[HSE06] NaAlPH [P63mc] (remark: without LO-TO splitting): highest-frequency Γ mode without LO–TO splitting = 1665 1/cm
[PBEsol] Mg2Zn3S4Te [R3m] (remark: without LO-TO splitting): highest-frequency Γ mode without LO–TO splitting = 392 1/cm
[r2SCAN] Gd4Hf3O12 [P-1] (remark: without LO-TO splitting): highest-frequency Γ mode without LO–TO splitting = 726 1/cm
[r²SCAN+U] MnFe(PO4)2 [P21/m, #11] (remark: without LO-TO splitting): highest-frequency Γ mode without LO–TO splitting = 1205 1/cm
[r²SCAN+U+rVV10] Sr3Fe2O5Br2 [I4/mmm, #139] (remark: without LO-TO splitting): highest-frequency Γ mode without LO–TO splitting = 779 1/cm
[PET-OMat-S (machine-learned potential)] NiCuIn2 [P-6m2, #187] (remark: without LO-TO splitting): highest-frequency Γ mode without LO–TO splitting = 209 1/cm
[PBEsol] NbVO5 [P4/nmm, #129], under an applied pressure of 3 GPa (remark: without LO-TO splitting): highest-frequency Γ mode without LO–TO splitting = 991 1/cm
[PBEsol] Ti2ZrZn [P4mm, #99] (remark: without LO-TO splitting): highest-frequency Γ mode without LO–TO splitting = 263 1/cm
[r²SCAN+U] MgMnSiO5 [P-1] (remark: without LO-TO splitting): highest-frequency Γ mode without LO–TO splitting = 971 1/cm
[PBEsol] Ba2TlTaO6 [Fm-3m, #225], at the lattice parameters of Ra2TlTaO6 (remark: without LO-TO splitting): highest-frequency Γ mode without LO–TO splitting = 770 1/cm
[PBEsol] HfNbPd [P4/nmm, #129] (remark: without LO-TO splitting): highest-frequency Γ mode without LO–TO splitting = 227 1/cm
[HISS] NbAsS [Immm, #71] (remark: doubtful: it relaxed to a cell whose proportions differ from the given one's by over 8%; without LO-TO splitting): highest-frequency Γ mode without LO–TO splitting = 363 1/cm